Simulation summary

Formula  Symmetry  Method  Result
cubic RbO4I  F-43m  DFT (PBE)  unit-cell volume (24 atoms) 624.6 Å³; volume per atom 26.02 Å³
hexagonal MnFeAs  P-62m  DFT (r2SCAN)  unit-cell volume 117.9 Å³; number of formula units Z 3
tetragonal PbS2  P4_2/nmc  rVV10  unit-cell volume 162.1 Å³; number of formula units Z 2
hexagonal Ta3SeI7  P6_3mc  r2SCAN+rVV10  unit-cell volume (Z = 2) 680.9 Å³
In5P2As3  C2  DFT (PBEsol)  unit-cell volume 540.7 Å³; number of atoms in the cell 20
orthorhombic RbNaTe  Pnma  r2SCAN+rVV10  unit-cell volume (12 atoms) 424.4 Å³
hexagonal Hf2N2Se  P6_3/mmc  BEEF-vdW  unit-cell volume 151.3 Å³; number of formula units Z 2
orthorhombic LiAlSe2  Pna2_1  r2SCAN+rVV10  unit-cell volume (16 atoms) 367.4 Å³; volume per atom 22.96 Å³
Li3Fe3NiO8  R-3m  PET-OMat-S (machine-learned potential)  unit-cell volume (hexagonal axes) 438.6 Å³; number of atoms in the cell 45; volume per atom 9.747 Å³
Zr2TiSSe5  Cm  PBE+D3(BJ)  unit-cell volume (Z = 2) 408.3 Å³; volume per atom 22.68 Å³
monoclinic NaAgAl2S4  Pc  HSEsol  unit-cell volume (16 atoms) 347.8 Å³
tetragonal ZrPbO4  I-4m2  DFT (PBEsol)  unit-cell volume 182.3 Å³; number of formula units Z 2; volume per atom 15.19 Å³
Pd2Cd3  P-3m1  DFT (PBEsol)  unit-cell volume (5 atoms) 96.20 Å³
2H-WSe2  -  r2SCAN+rVV10  unit-cell volume (Z = 2) 124.6 Å³
hexagonal Ag2GaSn  P-6m2  DFT (PBE)  unit-cell volume (Z = 1) 81.84 Å³
tetragonal In2SnTe4  I-4  r2SCAN+rVV10  unit-cell volume (14 atoms) 494.3 Å³